DFT results

TlErSnCl<sub>6</sub> (space group P312, no. 149) / r²SCAN+rVV10 (remark: 4f levels left out) / theoretical smallest direct band-gap energy E<sub>g</sub>,dir: 3.98 eV
A15 Nb3Al (space group Pm-3n) / PET-OMat (a learned potential that was trained on PBE), at its own relaxed structure and not DFT's / mean atomic volume: 17.7 A^3/atom